Computed values

Crystal	Symmetry	Method	Result
Bi2BaKO6	I-42m, no. 121	r²SCAN	conventional cell volume 311.4 Å³; number of formula units Z 2; volume per atom 15.57 Å³
Ti4CN3	Cmmm, no. 65	GGA-PBEsol	conventional cell volume (16 atoms) 151.1 Å³
Cu3Zn	P63/mmc	r2SCAN+SOC	conventional cell volume (8 atoms) 95.14 Å³
Zr2CN	P3m1, no. 156	HISS	conventional cell volume 148.2 Å³; number of atoms in the cell 12
Al5Ru6Mn	Cmmm, no. 65	r²SCAN	conventional cell volume (Z = 2) 317.5 Å³; volume per atom 13.23 Å³
InTcHf2	Fm-3m, no. 225	r2SCAN+rVV10	conventional cell volume (16 atoms) 304.5 Å³
InAg	Pm-3m, no. 221	MACE-MPA-0 (machine-learned potential)	conventional cell volume 42.52 Å³; number of formula units Z 1
Be16ZrGe15As32	P-4, no. 81	r²SCAN	conventional cell volume (64 atoms) 1277 Å³